{"formula": "KNaCaSiS4", "sg": "Cc, #9", "xc": "hybrid DFT (HSE06)", "unit cell volume [Å³]": 750.1, "number of formula units Z": 4}
{"formula": "YNi2B2C (yttrium nickel borocarbide)", "sg": "I4/mmm, #139", "xc": "DFT-LDA", "unit-cell volume (12 atoms) [Å³]": 122.7}
{"formula": "BaPt2Ga2", "sg": "P2_1/c, #14", "xc": "DFT (r2SCAN)", "unit cell volume [Å³]": 458.0, "number of atoms in the cell": 20, "volume per atom [Å³]": 22.90}
{"formula": "ZnFe4GaO8", "sg": "R3m, #160", "xc": "r²SCAN+U", "cell volume V (hexagonal axes, 42 atoms) [Å³]": 449.0}
{"formula": "InGaAl2O6", "sg": "R3, #146", "xc": "SevenNet-l3i5 (machine-learned potential)", "unit cell volume (hexagonal axes) [Å³]": 303.0, "number of formula units Z": 3}
{"formula": "K3Sc3Se2STe3", "sg": "Cm, #8", "xc": "DFT (r2SCAN)", "cell volume V [Å³]": 687.2, "number of formula units Z": 2}
{"formula": "W2MoS6", "sg": "P3m1", "xc": "GFN1-xTB (tight binding)", "remark": "doubtful: it relaxed to a cell whose proportions differ from the given one's by over 8%", "unit cell volume [Å³]": 153.4, "number of formula units Z": 1}
{"formula": "KIrAs", "sg": "P4/nmm, #129", "xc": "optB86b-vdW", "unit-cell volume (6 atoms) [Å³]": 164.6}